Calculated properties

Q: What does HSE06 give for C17H15CdNO6 (#15)?
A: The calculated band gap is 4.27 eV.

Task: estimate the r2SCAN result for hexagonal ErPdAl.
Answer: temperature coefficient of resistance (TCR) at 300 K 0.35 % per K, electrical resistivity at 77 K 5.8 micro-ohm cm, 300 K resistivity of a 8 nm line along the most conductive of the three axes 23 micro-ohm cm, current-weighted MFP at 300 K 4.6 nm, Drude momentum relaxation time at 300 K 7.9 fs and electronic thermal conductivity from the Wiedemann–Franz law at 300 K 24 W/(m K)